Simulation summary

With DFT-HSE06, we obtain for RbCuHgF6 in F-43m a M_tot per f.u. of 0.00 μB. With DFT-r2SCAN, we obtain for NaSr3Nb6W3Te3O36 in P1 a M_tot per f.u. of 0.94 μB. Calculations on scheelite-type BaWO4 with r²SCANh yield a M_tot per f.u. of 0.00 μB. Calculations on Tm5Co2Au in I4/mcm with DFT-r2SCAN (remark: 4f moments left out) yield a M_tot per f.u. of 0.00 μB. Calculations on GeBrF in Pnma with r²SCAN+rVV10 yield a M_tot per f.u. of 0.00 μB. With DFT-r2SCAN, we obtain for LiNb15N16 in Fmm2 a M_tot per f.u. of 0.00 μB. Calculations on SrAg2 in P6/mmm with DFT-r2SCAN yield a M_tot per f.u. of 0.00 μB. Calculations on Ca3Ga2N4 in C2/c with DFT-HSE06 yield a M_tot per f.u. of 0.00 μB. Calculations on Rb3KAuCl3 in Amm2 with r²SCAN+rVV10 yield a M_tot per f.u. of 0.00 μB. Calculations on La8MgAl7O24 in Pm-3m with DFT-r2SCAN yield a M_tot per f.u. of 0.00 μB. With DFT-PBE, we obtain for OII-HfO2 a M_tot per f.u. of 0.00 μB. Calculations on MoMnPt4Al2 in P4mm with AM05 yield a M_tot per f.u. of 0.00 μB. With DFT-r2SCAN, we obtain for V2Pd8Cu in Immm a M_tot per f.u. of 0.00 μB. With DFT-r2SCAN, we obtain for Ni2AlO4 in Fd-3m (remark: the magnetic order is undecided) a M_tot per f.u. of 3.00 μB. Calculations on CNF5 in P1 with r²SCAN+D4 yield a M_tot per f.u. of 0.00 μB. With DFT-r2SCAN, we obtain for Tl3Cu6Mg16Al7Se32 in P-42m a M_tot per f.u. of 0.00 μB.